r2SCAN meta-GGA gives MoCuBa$_2$O$_6$ (C2/m, No. 12) a second-order elastic constant C$_{46}$ of -5.1 GPa.